First-principles data

Crystal, Space group, Functional, Result
Ba2ScVO6, No. 225, r2SCAN, average on-site force constant of Ba 126 N/m; average on-site force constant of Sc 208 N/m; average on-site force constant of V 319 N/m; average on-site force constant of O 155 N/m
SrNi2O4, No. 11, r2SCAN+U, average on-site force constant of Sr 127 N/m; average on-site force constant of Ni 388 N/m; average on-site force constant of O 199 N/m
FeTaTe3, No. 11, r2SCAN+rVV10, average on-site force constant of Fe 133 N/m; average on-site force constant of Ta 177 N/m; average on-site force constant of Te 124 N/m
Ga2Ti2O7, No. 14, r2SCAN, average on-site force constant of Ga 298 N/m; average on-site force constant of Ti 533 N/m; average on-site force constant of O 246 N/m
stannite Cu2CdGeSe4, -, r2SCAN, average on-site force constant of Cu 61 N/m; average on-site force constant of Cd 82 N/m; average on-site force constant of Ge 185 N/m; average on-site force constant of Se 131 N/m
Mg2MnN2, No. 12, r2SCAN, average on-site force constant of Mg 151 N/m; average on-site force constant of Mn 216 N/m; average on-site force constant of N 221 N/m
SrMg2(PO4)2, No. 147, r2SCAN, average on-site force constant of Sr 96 N/m; average on-site force constant of Mg 220 N/m; average on-site force constant of P 1051 N/m; average on-site force constant of O 351 N/m
Mg2SeBr2, No. 166, r2SCAN+rVV10, average on-site force constant of Mg 72 N/m; average on-site force constant of Se 99 N/m; average on-site force constant of Br 67 N/m
LiLa4NiO8, Cmmm, r2SCAN+U, average on-site force constant of Li 84 N/m; average on-site force constant of La 186 N/m; average on-site force constant of Ni 481 N/m; average on-site force constant of O 146 N/m
CsEr2Ag3Te5, No. 63, r2SCAN+rVV10, average on-site force constant of Cs 31 N/m; average on-site force constant of Ag 46 N/m; average on-site force constant of Er 83 N/m; average on-site force constant of Te 93 N/m
BiCu2O4, I41/a, r2SCAN, average on-site force constant of Bi 122 N/m; average on-site force constant of Cu 302 N/m; average on-site force constant of O 171 N/m
Zn2GeSiN4, I-42m, r2SCAN, average on-site force constant of Zn 186 N/m; average on-site force constant of Ge 417 N/m; average on-site force constant of Si 507 N/m; average on-site force constant of N 336 N/m
CuZn(SO4)2, No. 14, r2SCAN, average on-site force constant of Cu 199 N/m; average on-site force constant of Zn 134 N/m; average on-site force constant of S 1210 N/m; average on-site force constant of O 370 N/m
CaIn2Te4, No. 97, r2SCAN+rVV10, average on-site force constant of Ca 21 N/m; average on-site force constant of In 117 N/m; average on-site force constant of Te 83 N/m
SrPbCdO2Br2, Cm, r2SCAN, average on-site force constant of Sr 95 N/m; average on-site force constant of Pb 123 N/m; average on-site force constant of Cd 151 N/m; average on-site force constant of O 142 N/m; average on-site force constant of Br 37 N/m
LaNi2Si2, No. 139, r2SCAN, average on-site force constant of La 130 N/m; average on-site force constant of Ni 101 N/m; average on-site force constant of Si 138 N/m
Ba2InAlTe5, No. 36, r2SCAN+rVV10, average on-site force constant of Ba 61 N/m; average on-site force constant of In 77 N/m; average on-site force constant of Al 125 N/m; average on-site force constant of Te 78 N/m
BaSr2Ge3O9, No. 2, r2SCAN, average on-site force constant of Ba 86 N/m; average on-site force constant of Sr 118 N/m; average on-site force constant of Ge 587 N/m; average on-site force constant of O 236 N/m
PbFe2(AsO4)2(OH)2, No. 12, r2SCAN+U, average on-site force constant of Pb 70 N/m; average on-site force constant of Fe 247 N/m; average on-site force constant of H 250 N/m; average on-site force constant of As 746 N/m; average on-site force constant of O 275 N/m
EuIr2P2, P3221, r2SCAN, average on-site force constant of Eu 90 N/m; average on-site force constant of Ir 254 N/m; average on-site force constant of P 254 N/m
scheelite-type SrMoO4, I41/a, r2SCAN, average on-site force constant of Sr 107 N/m; average on-site force constant of Mo 938 N/m; average on-site force constant of O 248 N/m
ordered In0.75Ga0.25Sb, No. 215, r2SCAN+rVV10, average on-site force constant of In 115 N/m; average on-site force constant of Ga 111 N/m; average on-site force constant of Sb 135 N/m
Mn3Pt, P-4m2, r2SCAN, average on-site force constant of Mn 118 N/m; average on-site force constant of Pt 142 N/m
LuV2O6, P-1, r2SCAN+U, average on-site force constant of Lu 216 N/m; average on-site force constant of V 507 N/m; average on-site force constant of O 234 N/m
Cu2ZnSiTe3S, No. 8, r2SCAN, average on-site force constant of Cu 69 N/m; average on-site force constant of Zn 78 N/m; average on-site force constant of Si 186 N/m; average on-site force constant of Te 135 N/m; average on-site force constant of S 145 N/m
Zn3TeSe2, No. 9, r2SCAN+rVV10, average on-site force constant of Zn 97 N/m; average on-site force constant of Te 139 N/m; average on-site force constant of Se 137 N/m
PdSe2O5, No. 15, r2SCAN+rVV10, average on-site force constant of Pd 313 N/m; average on-site force constant of Se 496 N/m; average on-site force constant of O 236 N/m
scheelite-type NdAsO4, -, r2SCAN, average on-site force constant of Nd 213 N/m; average on-site force constant of As 755 N/m; average on-site force constant of O 256 N/m
K2LiTiAs2, No. 72, r2SCAN+rVV10, average on-site force constant of K 33 N/m; average on-site force constant of Li 37 N/m; average on-site force constant of Ti 170 N/m; average on-site force constant of As 99 N/m
SnSiS3, P21/c, r2SCAN+rVV10, average on-site force constant of Sn 72 N/m; average on-site force constant of Si 296 N/m; average on-site force constant of S 149 N/m
SrCr2SnO6, No. 146, r2SCAN+U, average on-site force constant of Sr 162 N/m; average on-site force constant of Cr 335 N/m; average on-site force constant of Sn 369 N/m; average on-site force constant of O 210 N/m
SrSnGeO5, No. 15, r2SCAN, average on-site force constant of Sr 126 N/m; average on-site force constant of Sn 436 N/m; average on-site force constant of Ge 566 N/m; average on-site force constant of O 238 N/m